Simulation summary

Task: estimate the r2SCAN+rVV10 result for LiFeSe2 (Cm).
Answer: maximum local magnetic moment 3.49 Bohr magnetons, μ_0M_s 0.00 T and energy by which FM order is favored over the best competing order -393 meV per magnetic atom

Q: What does r2SCAN + SOC give for conduction electrons in Ba2 Hf1 S2 Se2 (No. 139) (remark: The undoped crystal's own electrons and holes change the coefficient by 10 μV/K or more up to 10¹⁸ per cm³ at 900 K, and the second set's often at heavier doping and lower temperature too. Those values hang on the gap, and on giving electrons and holes the same relaxation time. r2SCAN usually makes a gap too narrow. HSE06 gives these bands a gap of 1.27 eV)?
A: The Seebeck coefficient S at T = 600 K and doping concentration 1e+18 cm⁻³ is -507 μV K⁻¹, the Seebeck coefficient S at T = 600 K and doping concentration 1e+19 cm⁻³ is -309 μV K⁻¹ and the Seebeck coefficient S at T = 600 K and doping concentration 1e+20 cm⁻³ is -117 μV K⁻¹.

Q: What does r2SCAN give for Mo₃FeNiN (molybdenum iron nickel nitride) (No. 198)?
A: The shear modulus G is 117 GPa, the elastic modulus (E) is 307 GPa, the Poisson's ratio ν is 0.31, the ρ is 9.33 g/cm^3, the K is 270 GPa and the universal anisotropy index A^U is 0.28.

Task: estimate the r2SCAN result for Yb2ZnS4 (Pnma).
Answer: V_zz at the Zn nucleus -1.46 ×10²¹ V/m², asymmetry parameter of the electric field gradient at Zn 0.92, Zn NQCC (absolute value) 4.32 MHz and highest-frequency Zn NQR line 1.16 MHz